{"compound": "CsCdRhBr₆", "space_group": "P312, no. 149", "method": "r2SCAN+SOC", "hole-band spin splitting [meV]": 0.00, "spin splitting of the conduction band [meV]": 12}
{"compound": "Zn₂Sn₂As₃N", "space_group": "C2, no. 5", "system": "point defect Al_{Sn}, in equilibrium with the phases into which the crystal would decompose", "method": "r2SCAN with HSE06 band edges", "formation energy (charge 0, Fermi level at VBM) [eV]": 2.40, "formation energy (charge -1, Fermi level at VBM) [eV]": 2.41}
{"compound": "Cs₂RbMgF₅", "space_group": "Immm, no. 71", "method": "r2SCAN", "energy above hull (E_hull) [meV atom⁻¹]": 35, "atomization energy per atom [eV/atom]": 4.12, "density [g/cm³]": 4.44}
{"compound": "C₁₁H₁₁CuNO₇", "space_group": "P1̄, no. 2", "method": "r2SCAN+rVV10", "energy above hull (E_hull) [meV atom⁻¹]": 163, "atomization energy per atom [eV/atom]": 5.02, "density [g/cm³]": 1.94}
{"compound": "Ge₅SiN₈", "space_group": "F4̄3m, no. 216", "system": "+1.5% biaxial strain in the (111) plane", "method": "PET-OMat-S (machine-learned potential)", "strain-induced change in total energy [meV atom⁻¹]": 7.579, "mean in-plane normal stress in the tension-positive convention [GPa]": 7.986}
{"compound": "V₄Rh₄Pd₅", "space_group": "I4/m, no. 87", "method": "r2SCAN+SOC", "magnetization due to electron spin [T]": 0.22}
{"compound": "W₅NiIr₆", "space_group": "Immm, no. 71", "method": "r2SCAN", "L*": 83, "a* (CIELAB colour)": 0.00, "CIELAB b*": 2, "CIE 1976 a,b chroma": 2}
{"compound": "Pd4CuAl5", "space_group": "P4/mmm", "method": "r2SCAN", "NN Cu–Al separation [Å]": 2.59, "NN Pd–Al separation [Å]": 2.61}
{"compound": "MgAu₂F₈", "space_group": "C2/m, no. 12", "system": "-3% biaxial strain in the (001) plane", "method": "HSE06+D3(BJ)", "calculated direct gap E_g,dir [eV]": 4.118, "strain-induced change in total energy [meV atom⁻¹]": 11.77, "mean in-plane normal stress in the tension-positive convention [GPa]": -4.845}
{"compound": "Rb₂MnCl₆", "space_group": "Fm3̄m, no. 225", "method": "r2SCAN+U+rVV10", "NN Mn–Cl separation [Å]": 2.29, "NN Rb–Cl separation [Å]": 3.45}
{"compound": "Y₂PO", "space_group": "Pmmn, no. 59", "method": "r2SCAN", "reflectance dip wavelength [nm]": 660, "reflectance at the local minimum of the reflection spectrum [%]": 19}
{"compound": "GdNbO4", "space_group": "C2/c", "system": "-1% uniaxial strain along [010]", "method": "HSE06", "reciprocal of the direction-averaged inverse hole effective mass [mₑ]": 1.575, "maximum site-projected spin moment [Bohr magnetons]": 6.940}